* hexagonal Pt4La (P6/mmm), interstitial C atom: DFT (r2SCAN) binding energy of a single interstitial C atom -0.67 eV, ΔV_rel(C_i) 8.1 Å³, change in total cell magnetisation on addition of one carbon atom 0.00 μB